Calculated properties

crystal & symmetry & theory & remark & result \\
\hline
cubic Cr$_{4}$FeCuS$_{8}$ & F-43m & DFT (PBE) & not the ground state & cell volume 973.6 Å³; number of atoms in the cell 56 \\
Mg3Pd & P63/mmc & DFT (PBE) & - & cell volume (8 atoms) 158.5 Å³; volume per atom 19.81 Å³ \\
trigonal Pb$_{2}$Cu$_{2}$LaCa & P-3m1 & HSE06 hybrid DFT & - & cell volume 149.1 Å³; number of formula units Z 1; volume per atom 24.85 Å³ \\
Al4B2N2As3P & P1 & r2SCAN meta-GGA & - & cell volume 178.5 Å³; number of atoms in the cell 12 \\
orthorhombic TlCs$_{2}$As$_{3}$P$_{4}$ & Cmc2$_{1}$ & r²SCAN+rVV10 & - & cell volume 1247 Å³; number of formula units Z 4 \\
rhombohedral Ga$_{3}$ScB$_{3}$ & R3m & MACE-MPA-0 (machine-learned potential) & - & cell volume (hexagonal axes, 21 atoms) 340.2 Å³ \\
Mn3Si & R-3m & r²SCAN+rVV10 & - & cell volume (hexagonal axes) 142.6 Å³; number of atoms in the cell 12 \\
Mo3Ru3AgAl & #25 & DFT (PBEsol) & - & cell volume (8 atoms) 117.2 Å³ \\